Calculated properties

With DFT-HSE06, we obtain for a complex of In at a substitutional site and the Na interstitial in silicon a binding energy of the complex (positive means attraction) for Fermi energy at the valence band edge of 0.54 eV, a binding energy of the complex (positive means attraction) for Fermi energy at mid-gap of 0.67 eV, a binding energy of the complex (positive means attraction) for Fermi energy at the conduction band edge of 0.67 eV and a binding energy of the complex (positive means attraction) for neutral defects of 1.68 eV.